indium(III) telluride (In$_2$Te$_3$) [R$\bar{3}$c, #167] / PBEsol / density of states within about 0.2 eV of the Fermi energy: 0.119 states/eV per atom